Hf2Ta3Ge4 in P21/c | DFT (r2SCAN) | average volume per atom 17.2 Å³/atom
MgNbTi in Cmme | DFT (r2SCAN) | average volume per atom 18.9 Å³/atom
Ni0.917Cu0.083Nb2O6 in Pbcn, randomly substituted solid solution | r2SCAN+U | average volume per atom 11.2 Å³/atom
TaNb6In in Pm-3 | DFT (r2SCAN) | average volume per atom 18.5 Å³/atom
As4HfNi2Pd2Ti2 in Pm | DFT (r2SCAN) | average volume per atom 16.2 Å³/atom
Co5MoRuW in C2, -2.4% uniaxial deformation along [010] | hybrid DFT (HSE06) | average volume per atom 11.4 Å³/atom
Nb5Ru in P4/mmm, +0.8% uniaxial strain along [100] | DFT (r2SCAN) | average volume per atom 17.2 Å³/atom
Al2CuPdTa2 in C2/m | EAM (force field) (remark: doubtful: it relaxed to a cell whose proportions differ from the given one's by over 8%) | average volume per atom 16.1 Å³/atom